Computed values

Calculations on WO2I2 (I4/m) with r2SCAN+D4 yield a net moment of 0.00 μB per formula unit.

With r2SCAN meta-GGA, we obtain for Ru6CoIr (Pm-3) (remark: another spin order may be lower) a net magnetic moment per formula unit of 1.09 μB.

With r2SCAN meta-GGA, we obtain for Na3POS3 (Cmc2_1) a net moment of 0.00 μB/formula unit.

With r2SCAN meta-GGA, we obtain for K2Ge2SiO7 (P2_1) a net moment of 0.00 μB/formula unit.

With r2SCAN+D4, we obtain for H2Si2O3 (C2) a magnetic moment of 0.00 μB per formula unit.

Calculations on Sr2RuRhO6 (R-3) with optB88-vdW yield a magnetic moment per formula unit of 2.91 μB.

Calculations on KBiFe2O5 (Pbcn) with r2SCAN+rVV10 yield a magnetic moment per formula unit of 0.00 μB.

Calculations on TiMn2Si (Fm-3m) with PBEsol+SOC yield a magnetic moment of 1.97 μB per formula unit.

Calculations on MoO3 (Pnma) with r2SCAN+U yield a net magnetic moment of 0.00 μB per formula unit.

With r2SCAN meta-GGA, we obtain for CaAgAl (Pnma) a total magnetic moment of 0.00 μB per formula unit.

With r2SCAN+rVV10, we obtain for Y4C2Cl5 (C2/m) a total magnetic moment of 0.00 μB/formula unit.

With r2SCAN meta-GGA, we obtain for ScAl9N10 (P3m1) a magnetic moment of 0.00 μB per formula unit.

With DFT (PBE), we obtain for Ni2SnP (Pnma) a total magnetic moment of 0.00 μB/formula unit.

Calculations on Hf3Zr2Ni2 (Cmmm) with r2SCAN meta-GGA yield a total magnetic moment of 0.00 μB per formula unit.

Calculations on Mg2PbAs2 (Pnma) with r2SCAN+rVV10 yield a total spin moment of 0.00 μB/formula unit.

Calculations on Hg2SnSiP4 (I-4) with r2SCAN meta-GGA yield a magnetic moment per formula unit of 0.00 μB.

Calculations on CuPd2Ir3O6 (P-3m1) with r2SCAN meta-GGA yield a net magnetic moment of 0.00 μB per formula unit.

With r2SCAN meta-GGA, we obtain for Sr8NiFe6RhO24 (Pm-3m) a magnetic moment of 25.70 μB/formula unit.

Calculations on B2 NiAl (Pm-3m) with r2SCAN meta-GGA yield a magnetic moment per formula unit of 0.00 μB.

Calculations on Mn2Li5Ga (Pbam) with r2SCAN meta-GGA yield a total magnetic moment per formula unit of 0.00 μB.

With HSE06 hybrid DFT, we obtain for MoZrTi2O8 (P422) (remark: another spin order may be lower) a net moment per formula unit of 2.00 μB.

Calculations on BaMn2PAs (I4mm) with M06-SX (remark: other calculations of this phase find no net moment) yield a net moment of 8.24 μB/formula unit.

With r2SCAN+rVV10, we obtain for Ti2MnB6 (R-3m) (remark: another spin order may be lower) a total magnetic moment of 3.1 μB/formula unit.

Calculations on LiTm(TeO3)2 (R3) with r2SCAN+rVV10 (remark: 4f moments left out) yield a net moment per formula unit of 0.00 μB.